formula; symmetry; system; theory; result
Nb2AgAuIn2; Amm2, No. 38; -; PBEsol+DMFT; Sommerfeld coefficient 20.850 mJ/(mol K²)
Sc2TiGaO; P4/mmm, No. 123; -; PBEsol+DMFT; Sommerfeld coefficient 14.500 mJ/(mol K²)
TaRhGa; P-62m, No. 189; -; DFT (r2SCAN); "E above hull 27 meV atom⁻¹; E_coh 5.99 eV atom⁻¹; N(E_F) 0.49 per eV per atom; bare linear specific-heat coefficient γ_b 3.48 mJ/(mol K²); volumetric mass density 12.87 g/cm^3; formation energy per atom including spin-orbit coupling -0.574 eV atom⁻¹"
Co2N (dicobalt nitride); -; (100) surface slab, about 8 Å thick, with Zn for the outermost Co; PBEsol+DMFT; Sommerfeld coefficient 14.001 mJ/(mol K²)
GdNiIn; P-62m; -; DFT (r2SCAN); "E above hull 0.0 meV atom⁻¹; E_coh 4.20 eV atom⁻¹; N(E_F) 0.61 per eV per atom; bare linear specific-heat coefficient γ_b 4.29 mJ/(mol K²); volumetric mass density 8.98 g/cm^3"
Y5Ti3N8; R-3m; on the lattice of Y5Zr3N8; PBEsol+DMFT; Sommerfeld coefficient 16.90 mJ/(mol K²)
Ba4CaLa3Te8; R-3m; -; r²SCAN+rVV10; "E above hull 31 meV atom⁻¹; E_coh 4.70 eV atom⁻¹; N(E_F) 0.42 per eV per atom; bare linear specific-heat coefficient γ_b 16.0 mJ/(mol K²); volumetric mass density 5.61 g/cm^3; formation energy per atom including spin-orbit coupling -1.952 eV atom⁻¹"
TlAg3VSe4; P-43m, No. 215; -; r²SCAN+rVV10; "E above hull 106 meV atom⁻¹; E_coh 3.40 eV atom⁻¹; N(E_F) 0.19 per eV per atom; bare linear specific-heat coefficient γ_b 4.05 mJ/(mol K²); volumetric mass density 5.93 g/cm^3; formation energy per atom including spin-orbit coupling -0.318 eV atom⁻¹"
Ba2LaIn2Sb4; C2/m, No. 12; -; r²SCAN+rVV10; "E above hull 54 meV atom⁻¹; E_coh 3.73 eV atom⁻¹; N(E_F) 0.38 per eV per atom; bare linear specific-heat coefficient γ_b 8.01 mJ/(mol K²); volumetric mass density 6.00 g/cm^3; formation energy per atom including spin-orbit coupling -0.942 eV atom⁻¹"
Ca2In2O5; Pnma, No. 62; -; r²SCAN, quasi-harmonic to first order, at constant pressure, with the electrons' part, if any; heat capacity at constant pressure at room temperature (r2SCAN) 186.3 J/(mol K)
Li3InPu3S8; R-3m, No. 166; -; DFT (r2SCAN); "E above hull 44 meV atom⁻¹; E_coh 4.35 eV atom⁻¹; N(E_F) 0.52 per eV per atom; bare linear specific-heat coefficient γ_b 18.6 mJ/(mol K²); volumetric mass density 5.63 g/cm^3; formation energy per atom including spin-orbit coupling -1.653 eV atom⁻¹"
CuGaSe2 (copper gallium diselenide); P3m1, No. 156; -; DFT (r2SCAN); "phonon entropy at 50 K 22.0 J/(mol K); phonon entropy at 100 K 58.0 J/(mol K); phonon entropy at 200 K 114.0 J/(mol K); phonon entropy at 298 K 150.8 J/(mol K); phonon entropy at 600 K 218.8 J/(mol K); phonon entropy at 1000 K 269.2 J/(mol K)"
CaAlSi2; Pnma; -; DFT (r2SCAN); "E above hull 123 meV atom⁻¹; E_coh 4.01 eV atom⁻¹; N(E_F) 0.37 per eV per atom; bare linear specific-heat coefficient γ_b 3.48 mJ/(mol K²); volumetric mass density 2.61 g/cm^3"
antiperovskite Ca3SnO; Pm-3m; -; DFT (r2SCAN); "lowest q = 0 optical phonon frequency ν_opt (minus sign if imaginary) 119.6 cm⁻¹; mean linear expansion coefficient α at room temperature 13.92 ×10⁻⁶ K⁻¹; overall Grueneisen parameter (T = 300 K) 1.494; Cp (300 K) 116.75 J/(mol K); S(298.15 K) 152.10 J/(mol K)"
LiTl3U2Se6; C2/m, No. 12; -; r²SCAN+rVV10; "E above hull 0.0 meV atom⁻¹; E_coh 4.22 eV atom⁻¹; N(E_F) 0.19 per eV per atom; bare linear specific-heat coefficient γ_b 5.3 mJ/(mol K²); volumetric mass density 7.66 g/cm^3; formation energy per atom including spin-orbit coupling -1.116 eV atom⁻¹"
CdZn3Se4; P-43m; -; DFT (r2SCAN); "C_V at 50 K 72.0 J/(mol K); C_V at 100 K 137.6 J/(mol K); C_V at 200 K 180.0 J/(mol K); C_V at 298 K 190.4 J/(mol K); C_V at 600 K 196.8 J/(mol K); C_V at 1000 K 198.4 J/(mol K)"